{"formula": "BaIn2As2", "sg": "P2/m", "case": "at 600 K", "xc": "r2SCAN+rVV10", "lattice thermal conductivity along the a axis within a single 100 nm grain [W/m-K]": 0.97, "single-grain lattice thermal conductivity κ_l (b axis, 100 nm grain) [W/m-K]": 1.4, "c-axis lattice thermal conductivity of a single 100 nm grain [W/m-K]": 0.89}
{"formula": "CuGaTiTe₃", "sg": "P2₁/m", "xc": "r2SCAN+rVV10", "Re ε_r at 633 nm wavelength": 10, "imaginary relative permittivity (2nk) at 633 nm": 22}
{"formula": "Co₃RuRh₂", "sg": "R32", "xc": "DFT (r2SCAN)", "magnetization M [μ_B/atom]": 1.4}
{"formula": "NaMoF₆", "sg": "C2/m", "xc": "hybrid DFT (HSE06)", "calculated smallest direct gap [eV]": 2.24}
{"formula": "Hg₇Se₂Te₅", "sg": "Cm", "case": "neutral missing Se atom (site 1 of 2), supercell size: 42 atoms, reference: pure elements", "xc": "DFT (r2SCAN)", "energy of formation [eV]": 1.3}
{"formula": "AcBeH₅", "sg": "R3̄c", "xc": "DFT (r2SCAN)", "non-SOC r2SCAN band gap [eV]": 2.64}
{"formula": "La₂Pt₄In₅", "sg": "Fmmm", "xc": "DFT (r2SCAN)", "remark": "metallic, and in good metals electrons carry most of the heat", "bulk/shear modulus ratio": 3.13, "longitudinal sound velocity [km/s]": 3.71, "speed of sound (transverse waves) [km/s]": 1.75, "mean sound speed [km/s]": 1.97, "θ_D [K]": 207, "minimum lattice thermal conductivity [W/m-K]": 0.50}
{"formula": "CuCo₂Al₃", "sg": "I4/mmm", "case": "[100], [001] shear strain component = +6.75%", "xc": "rev-vdW-DF2", "D(E) averaged from about 0.4 eV below to about 0.4 eV above E_F [states/eV per atom]": 0.505}
{"formula": "Nb3MoW", "sg": "Cmcm", "xc": "DFT (PBEsol)", "calculated energy gap [eV]": 0.0}
{"formula": "Pd₃Ga₇", "sg": "Im3̄m", "xc": "SevenNet-l3i5 (machine-learned potential)", "cell volume per atom [A^3/atom]": 18}
{"formula": "Hg₂PCl₂", "sg": "C2/m", "xc": "DFT (PBEsol)", "lowest zone-center optical phonon frequency (negative if imaginary) [cm-1]": 24.34, "average high-frequency dielectric constant": 7.192, "mean long-wavelength refractive index": 2.682}
{"formula": "Cs2CdPb", "sg": "Cmcm", "xc": "HSE06+D3", "calculated smallest direct gap [eV]": 0.46, "calculated E_gap with SO coupling [eV]": 0.41, "crystal density [g/cm^3]": 5.53, "E_compound − E_competing phases [meV/atom]": -25}